Simulation summary

| Crystal | Space group | Case | Method | Remark | Result | expt. |
|---|---|---|---|---|---|---|
| zincblende CdS | F-43m, cubic | (110) biaxial strain, ε∥ = +2.25%, ε⊥ = 0 | DFT (PBE) | - | calculated band gap 1.0 eV | unstrained CdS (sphalerite, F-43m): band gap = 2.42 eV (298 K) |
| monoclinic W₂K₂O₇ | P2₁/c, monoclinic | - | r2SCAN meta-GGA | - | total magnetic moment per atom 0.0 μ_B/atom | - |
| AlB2-type YB₂ | - | -0.75% biaxial strain parallel to (10-10) | PET-MAD-S 1.6 (machine-learned potential) | without LO-TO splitting | maximum zone-center phonon frequency (no LO-TO splitting) 603 cm⁻¹ | - |
| corundum-type In₂O₃ | R-3c, rhombohedral | - | DFT (PBEsol) | doubtful | low-frequency dielectric constant 13 | - |
| orthorhombic perovskite SrCsCl₃ | - | - | r2SCAN+rVV10 | - | total magnetic moment per atom 0.0 μ_B/atom | - |
| hexagonal Zn₅La | P6/mmm, hexagonal | - | DFT (PBEsol) | - | electrical resistivity at 300 K 30 μΩ cm | - |
| KFe2SbO5 | C2/c | - | r2SCAN+U | - | maximum local moment m_max 3.64 μ_B; volume magnetization μ0M 0.00 T; energy by which FM order is favored over the best competing order -314 meV per magnetic atom | - |
| cubic ZnCu₂Li | Fm-3m, cubic | - | DFT (PBEsol) | - | density of electronic states g(E) within roughly 0.2 eV on either side of the Fermi level 0.288 states/eV per atom; ⟨vF⟩ 10.99 10⁵ m/s; GH 28.46 GPa; aggregate Young's modulus Y (VRH) 77.74 GPa; elastic tensor component C11 102.0 GPa; elastic tensor component C12 93.94 GPa | - |
| trigonal Ga₃Y₂Li | P3m1, trigonal | - | r2SCAN meta-GGA | - | cell volume per atom 21 Å3/atom | - |
| Eu2CoSi2O7 | P-421m | - | r2SCAN+U | - | maximum local moment m_max 6.76 μ_B; volume magnetization μ0M 0.78 T; energy by which FM order is favored over the best competing order -22 meV per magnetic atom | - |
| hexagonal Pt₂HfCaAs₂ | P6₃/mmc, hexagonal | - | anisotropic Eliashberg theory in r2SCAN | - | r2SCAN superconducting critical temperature from the anisotropic Eliashberg equations 0.7 K | - |
| cubic Mo₆SiGe | Pm-3, cubic | - | PET-OMAD-S (machine-learned potential) | - | cell volume per atom 15 Å3/atom | - |
| rhombohedral Mn₂NiF₆ | R3, rhombohedral | - | r2SCAN+U | - | maximum local moment m_max 4.22 μ_B; volume magnetization μ0M 0.78 T; energy by which FM order is favored over the best competing order -25 meV per magnetic atom | - |
| Nb2MoRu | P4/mmm | - | r2SCAN meta-GGA | - | ΘD (elastic) 417.8 K | - |
| tetragonal SnAu₂HgSe₄ | I-4, tetragonal | - | r2SCAN+rVV10 | - | rigidity modulus 7.3 GPa; Young's modulus (Y) 19.9 GPa | - |
| rhombohedral Bi₂ZnSe₄ | R-3m, rhombohedral | free-standing 2D crystal, 2 monolayers | PBE+D3(BJ) | - | cleavage energy 0.4 J m⁻² | - |